DFT results

r2SCAN gives Zn2SbI (I-42d) a bulk modulus K of 32 GPa.
r2SCAN predicts that V$_{4}$Mn$_{5}$Si (P4/mmm) has a bulk modulus K of 100 GPa.
r2SCAN gives Sc$_{8}$C$_{3}$ON$_{3}$ (R$\bar{3}$m) a bulk modulus K of 171 GPa.
r2SCAN+rVV10 predicts that C4H4ILiO5 (P21/c) has a bulk modulus K of 18 GPa.
r2SCAN gives Pr$_{4}$O$_{4}$Se$_{3}$ (Amm2) a bulk modulus K of 85 GPa.
r2SCAN predicts that CaYPt2In4 (Amm2) has a bulk modulus K of 88 GPa.
PBEsol gives Hf$_{4}$RhCd (P4/mmm) a bulk modulus K of 129 GPa.
r2SCAN predicts that barium zincate (BaZnO$_{2}$) (P3$_{1}$21) has a bulk modulus K of 93 GPa.
r2SCAN gives ordered FeAs$_{1.5}$P$_{0.5}$ (Pm) a bulk modulus K of 158 GPa.
rev-vdW-DF2 gives dicalcium ferrite (Ca$_{2}$Fe$_{2}$O$_{5}$) (Pnma) a bulk modulus K of 127 GPa.
r2SCAN gives Y$_{2}$Tc$_{3}$Ru (P6$_{3}$/mmc) a bulk modulus K of 175 GPa.
r2SCAN predicts that YCuZn (C2/m) has a bulk modulus K of 82 GPa.